{"formula": "rock-salt InN", "xc": "PBE", "unit cell volume (Z = 4) [Å³]": 103.6}
{"formula": "Zn2GePbAs4", "sg": "I-42m", "xc": "MACE-MPA-0 (machine-learned potential)", "unit-cell volume (Z = 2) [Å³]": 406.3}
{"formula": "ferroelectric NbLiO3", "sg": "R3c", "xc": "PBEsol", "unit-cell volume (hexagonal axes) [Å³]": 315.2, "number of atoms in the cell": 30}
{"formula": "Ba2S3", "sg": "I41md", "xc": "PBEsol", "cell volume V (Z = 4) [Å³]": 551.0}
{"formula": "Ga2Co3Ir2Fe3", "sg": "P4mm", "xc": "PBE", "unit-cell volume (Z = 1) [Å³]": 126.2}
{"formula": "Mo8Nb", "sg": "I4/mmm", "xc": "PBEsol", "unit cell volume (Z = 2) [Å³]": 279.4}
{"formula": "WKCsO2F4", "sg": "Cm", "xc": "PET-OMat-S (machine-learned potential)", "remark": "doubtful: it relaxed to a cell whose proportions differ from the given one's by over 8%", "unit-cell volume (Z = 2) [Å³]": 366.9}
{"formula": "ecandrewsite (TiZnO3)", "xc": "PBEsol", "cell volume (hexagonal axes) [Å³]": 307.9, "number of atoms in the cell": 30}
{"formula": "NbNiGe", "sg": "F-43m", "xc": "r2SCAN", "unit cell volume (12 atoms) [Å³]": 186.6}
{"formula": "TlCs2I3", "sg": "Cmc21", "xc": "PBE", "volume of the conventional unit cell [Å³]": 1651, "number of formula units Z": 4}
{"formula": "GaCoMnTa", "sg": "F-43m", "xc": "MACE-MPA-0 (machine-learned potential)", "volume of the unit cell [Å³]": 212.9, "number of formula units Z": 4}
{"formula": "ZnMgO2", "sg": "Pmn21", "xc": "r2SCAN", "unit cell volume [Å³]": 98.57, "number of atoms in the cell": 8}
{"formula": "LuLiCs2F6", "sg": "Fm-3m", "xc": "r²SCAN+rVV10", "unit cell volume [Å³]": 654.8, "number of formula units Z": 4}
{"formula": "Zn2EuP2", "sg": "P-3m1", "xc": "r²SCAN+rVV10", "volume of the unit cell (5 atoms) [Å³]": 96.90}
{"formula": "SnAu3", "sg": "Fm-3m", "xc": "r2SCAN", "cell volume [Å³]": 309.5, "number of formula units Z": 4}
{"formula": "PbAu2Sb", "sg": "P-6m2", "xc": "r2SCAN", "cell volume V (4 atoms) [Å³]": 98.60}
{"formula": "In2Y6O", "sg": "Fm-3m", "xc": "PBEsol", "unit cell volume (36 atoms) [Å³]": 874.1, "volume per atom [Å³]": 24.28}
{"formula": "BeCsAs", "sg": "P-6m2", "xc": "WC", "volume of the conventional unit cell (Z = 1) [Å³]": 76.98}
{"formula": "AlGaIn3P5", "sg": "Cm", "xc": "LDA", "volume of the unit cell [Å³]": 454.6, "number of atoms in the cell": 20}
{"formula": "Ni6HfSi4", "sg": "P-6m2", "xc": "r2SCAN", "volume of the conventional unit cell [Å³]": 131.4, "number of formula units Z": 1}
{"formula": "Sr2OSe", "sg": "P4/nmm", "xc": "PBEsol", "unit cell volume (8 atoms) [Å³]": 194.0}
{"formula": "Zn2MgSeTe2", "sg": "Imm2", "xc": "CHGNet 0.3.0 (machine-learned potential)", "cell volume V [Å³]": 345.4, "number of formula units Z": 2}
{"formula": "TcNb3Cs2O12", "sg": "R3m", "xc": "r2SCAN", "volume of the unit cell (hexagonal axes, Z = 3) [Å³]": 866.2, "volume per atom [Å³]": 16.04}
{"formula": "SbSBr", "sg": "Pnma", "xc": "PBEsol", "unit cell volume [Å³]": 315.2, "number of atoms in the cell": 12, "volume per atom [Å³]": 26.27}